compound & symmetry & functional & result \\
\hline
AlAsIn4Sb4 & #160 & SOGGA & conventional cell volume (hexagonal axes) 957.0 Å³; number of formula units Z 3 \\
CaMg3Te4 & #215 & DFT-PBEsol & unit cell volume (8 atoms) 285.8 Å³ \\
BiRhF6 & R-3 & DFT-PBEsol & cell volume (hexagonal axes, 24 atoms) 359.6 Å³ \\
N3Nb2Ta & #71 & DFT-PBEsol & cell volume 126.1 Å³; number of atoms in the cell 12 \\
NiCuSn2 & P-3m1 & DFT-r2SCAN & unit cell volume 70.84 Å³; number of atoms in the cell 4; volume per atom 17.71 Å³ \\
Br6Li2SbTl & #148 & DFT-PBEsol & volume of the conventional unit cell (hexagonal axes, Z = 3) 949.9 Å³ \\
Ga6PAs5 & R3 & DFT-HSE06 & volume of the unit cell (hexagonal axes) 806.5 Å³; number of atoms in the cell 36 \\
Mg6AuPd & P4/mmm & DFT-PBEsol & cell volume (Z = 1) 147.0 Å³ \\
Al5As4Ga3P4 & #160 & PET-OMAD-S (machine-learned potential) & cell volume V (hexagonal axes) 1034 Å³; number of formula units Z 3 \\
alpha-O3W & #129 & DFT-r2SCAN & unit cell volume (Z = 2) 111.5 Å³ \\
As7In8Sb & #115 & DFT-r2SCAN & cell volume V 469.1 Å³; number of atoms in the cell 16; volume per atom 29.32 Å³ \\
Al4As3Sb & #115 & DFT-HSE06 & unit cell volume 194.9 Å³; number of formula units Z 1; volume per atom 24.37 Å³ \\